{"compound": "Ge(111) terminated with 2/3 CF3 and 1/3 As", "method": "r2SCAN", "ionization energy [eV]": 5.89, "electron affinity [eV]": 5.53}
{"compound": "strained Si(111) (+1%) functionalized with ⅔ monolayer of H and ⅓ monolayer of Br", "method": "r2SCAN", "ionization energy [eV]": 5.25, "electron affinity [eV]": 4.56}